WC predicts that AlGa7Ag4 (Amm2, #38) has a unit cell volume of 461.4 Å³ and a number of formula units Z of 2.
r2SCAN meta-GGA gives Fe3RhSb8 (P2/m) a volume of the unit cell (12 atoms) of 256.6 Å³.